We ran PBEsol on Hf2CSn MAX phase and found that its density is 11.94 g/cm³, its mean distance to the nearest neighbour is 2.459 Å, its lattice constant a is 3.303 Å, its lattice constant c is 14.35 Å and its mean distance from the Hf site to its 3 nearest neighbours is 2.265 Å. Measurements on it find a density of 11.8 g/cm³ and a = 3.3, c = 14.4 Å. When ScCu4P2 [P42/mnm] is calculated with LDA, the density is 6.81 g/cm³ and the states at Fermi level is 0.26 per eV per atom. We ran r2SCAN on AlHfO2(BO3) [P-1] and found that its density is 6.36 g/cm³, its energy above competing phases is 61 meV/atom and its cohesive energy is 7.01 eV/atom. When NaDyO2 [I41/amd] is calculated with r2SCANh, the density is 6.73 g/cm³ and the energy above competing phases is -121 meV/atom. We ran r2SCAN+rVV10 on amorphous Si30Ge17Se53 (remark: a learned potential made the glass) and found that its density is 3.738 g/cm³, its Young's modulus is 24.632 GPa, its mean coordination is 2.907, its mean bond length is 2.370 Å and its formation energy is -0.237 eV/atom. We ran r2SCAN+U on Al3VO6 [R3] and found that its density is 4.23 g/cm³ and its energy above competing phases is 31 meV/atom. We ran r2SCAN+rVV10 on Rb2AgAlSb2 [Ibam] and found that its density is 4.44 g/cm³ and its cohesive energy is 2.78 eV/atom. We ran r2SCAN on Th3PaC4 [Cmmm] and found that its density is 10.92 g/cm³, its energy above competing phases is 12 meV/atom, its cohesive energy is 7.28 eV/atom and its states at Fermi level is 0.50 per eV per atom.